Simulation summary

Compound; Space group; Functional; Specific surface energy of the easiest face in its most favourable termination [J m⁻²]; WF of the most easily formed facet in its most stable termination [eV]
monoclinic Sc5GeS5; C2/m, monoclinic; r²SCAN; 0.62; 3.74
rhombohedral Nb2HfC2; R-3m, rhombohedral; r²SCAN; 2.20; 4.08